Calculated properties

CsAu (space group P6_3/mmc) by r2SCAN => unit-cell volume 162.0 Å³, number of formula units Z 2, volume per atom 40.49 Å³
C15 PuNi2 (space group Fd-3m) by r2SCAN => cell volume 354.8 Å³, number of atoms in the cell 24
Zn3GaO3N (space group P3m1) by HSE06 => unit cell volume (8 atoms) 94.16 Å³, volume per atom 11.77 Å³
Li4Sc2TaNbS8 (space group C2/m) by PET-OMAD-S (machine-learned potential) => conventional cell volume 522.8 Å³, number of atoms in the cell 32, volume per atom 16.34 Å³
Cs2CaSnO4 (space group P2/m) by PBEsol => cell volume V (Z = 1) 137.8 Å³
SrMg3Ga2 (space group P6/mmm) by r2SCAN => unit cell volume (6 atoms) 145.1 Å³
LaH2Br (space group R-3m) by r²SCAN+D3(BJ)-ATM => conventional cell volume (hexagonal axes, Z = 6) 449.4 Å³
δ-NbH2 by PBEsol => unit cell volume 92.01 Å³, number of formula units Z 4, volume per atom 7.668 Å³